DFT results

## TaPdTe₅ (Cmcm)
r2SCAN+rVV10 results
bulk interlayer spacing: 6.80 Å
shortest interatomic distance between layers: 3.98 Å

## V2MoTe6 (C2/m)
r2SCAN+rVV10 results
bulk interlayer spacing: 6.56 Å
shortest interatomic distance between layers: 3.65 Å

## MgNi₂Bi₄ (Cmcm)
r2SCAN+rVV10 results
bulk interlayer spacing: 6.33 Å
shortest interatomic distance between layers: 3.42 Å

## CoTiSe₄ (P2/m)
r2SCAN+rVV10 results
bulk interlayer spacing: 6.17 Å
shortest interatomic distance between layers: 3.72 Å